First-principles data

Formula & Space group & Functional & Valence-band hole effective mass within the ab plane [m₀] & mh* along c [m₀] \\
\hline
In2ScNaBr6 & R3 & r2SCAN+rVV10 & 3.0 & 1.1 \\